Formula  Symmetry  Theory  Result
AlB2-type ThAl2  -  r²SCAN  bulk resistivity times mean free path along the axis where the product is largest 68.9 ×10⁻¹⁶ Ω m²
NbWSi  #62  r²SCAN  bulk resistivity times mean free path along the axis where the product is largest 16.9 ×10⁻¹⁶ Ω m²
Li2Cu2NpTe4  #12  r2SCAN+rVV10  bulk resistivity times mean free path along the axis where the product is largest 135 ×10⁻¹⁶ Ω m²; spin polarization P of the electric current 52 %
Zr2Ni2P3  C2/m  r²SCAN  bulk resistivity times mean free path along the axis where the product is largest 29.5 ×10⁻¹⁶ Ω m²
ZrCuGa  #194  r²SCAN  bulk resistivity times mean free path along the axis where the product is largest 33.3 ×10⁻¹⁶ Ω m²
La3PdPt2Sn3  #189  r²SCAN  bulk resistivity times mean free path along the axis where the product is largest 50.8 ×10⁻¹⁶ Ω m²
Ag2Au9Ga  #123  r²SCAN  bulk resistivity times mean free path along the axis where the product is largest 11.3 ×10⁻¹⁶ Ω m²
NiMn2N2  #139  r²SCAN  bulk resistivity times mean free path along the axis where the product is largest 96.4 ×10⁻¹⁶ Ω m²
BaSnAsO  P63mc  r2SCAN+rVV10  bulk resistivity times mean free path along the axis where the product is largest 269 ×10⁻¹⁶ Ω m²
Ag12Te6Se  #148  r²SCAN  bulk resistivity times mean free path along the axis where the product is largest 56.2 ×10⁻¹⁶ Ω m²
CrNi9Ge2  #123  r²SCAN  bulk resistivity times mean free path along the axis where the product is largest 28.7 ×10⁻¹⁶ Ω m²; spin polarization P of the electric current 19 %
Ta2Co3Ir3  #47  r²SCAN  bulk resistivity times mean free path along the axis where the product is largest 46.1 ×10⁻¹⁶ Ω m²